formula, space group, theory, result
Ba₂CuPtO₆, "P3̄m1, No. 164", r2SCAN+U, density of states at the Fermi energy including spin-orbit interaction 0.17 per eV per atom
MgPt9Ga2, P4/mmm, r²SCAN, density of states at the Fermi energy including spin-orbit interaction 0.74 per eV per atom
YIrInGa₄, "P4/mmm, No. 123", r²SCAN, density of states at the Fermi energy including spin-orbit interaction 0.25 per eV per atom
Ba₃SnO, "Imma, No. 74", r2SCAN+rVV10, density of states at the Fermi energy including spin-orbit interaction 0.005 per eV per atom
FeTeSe, "Pmn2₁, No. 31", r²SCAN, density of states at the Fermi energy including spin-orbit interaction 0.31 per eV per atom
Ta₅Nb, "Cmmm, No. 65", r²SCAN, density of states at the Fermi energy including spin-orbit interaction 1.30 per eV per atom; atomization energy per atom with SOC 7.32 eV/atom
Cu₄Au₁₁Zn₉, "Cmmm, No. 65", r²SCAN, density of states at the Fermi energy including spin-orbit interaction 0.26 per eV per atom
Ba₂InSn₇, "P4̄m2, No. 115", r²SCAN, density of states at the Fermi energy including spin-orbit interaction 0.42 per eV per atom
Ba2PdAu3Ge4, P-4m2, r²SCAN, density of states at the Fermi energy including spin-orbit interaction 0.50 per eV per atom
Hf₄S, "P2/c, No. 13", r²SCAN, density of states at the Fermi energy including spin-orbit interaction 0.53 per eV per atom; atomization energy per atom with SOC 6.03 eV/atom
K₂MnU₂S₆, "C2/m, No. 12", r2SCAN+rVV10, density of states at the Fermi energy including spin-orbit interaction 0.21 per eV per atom
VSe₄I, "C2/c, No. 15", r2SCAN+rVV10, density of states at the Fermi energy including spin-orbit interaction 0.20 per eV per atom
SbTe₂Se₆, "C2/m, No. 12", r2SCAN+rVV10, density of states at the Fermi energy including spin-orbit interaction 0.30 per eV per atom
HfTiMoAl, "P4mm, No. 99", r²SCAN, density of states at the Fermi energy including spin-orbit interaction 0.55 per eV per atom
La₂GeBi, "Cmcm, No. 63", r2SCAN+rVV10, density of states at the Fermi energy including spin-orbit interaction 0.53 per eV per atom
Y2Au6Zn, P-3m1, r²SCAN, density of states at the Fermi energy including spin-orbit interaction 0.37 per eV per atom
Rh₂PtZn₄, "I4/mmm, No. 139", r²SCAN, density of states at the Fermi energy including spin-orbit interaction 0.17 per eV per atom; atomization energy per atom with SOC 3.56 eV/atom
ZrTaFeRu, "P4mm, No. 99", r²SCAN, density of states at the Fermi energy including spin-orbit interaction 0.50 per eV per atom; atomization energy per atom with SOC 6.28 eV/atom
Ta₂Nb₄Au₃C₃, "C2/c, No. 15", r²SCAN, density of states at the Fermi energy including spin-orbit interaction 0.51 per eV per atom
Ti2PtIn, P4/mmm, r²SCAN, density of states at the Fermi energy including spin-orbit interaction 0.56 per eV per atom
TaNb₂W₂Mo₄, "C2/m, No. 12", r²SCAN, density of states at the Fermi energy including spin-orbit interaction 0.47 per eV per atom
MgZrIr₂, "Fm3̄m, No. 225", r²SCAN, density of states at the Fermi energy including spin-orbit interaction 0.06 per eV per atom; atomization energy per atom with SOC 5.84 eV/atom
Ni₂CuBi₄, "Cmcm, No. 63", r2SCAN+rVV10, density of states at the Fermi energy including spin-orbit interaction 0.28 per eV per atom
Hf₃PdSb₇, "Pnma, No. 62", r²SCAN, density of states at the Fermi energy including spin-orbit interaction 0.28 per eV per atom